L12 PtNi3, (110) facet, terminated by half a plane of Ni over NiPt by r2SCAN meta-GGA → work function φ 4.6 eV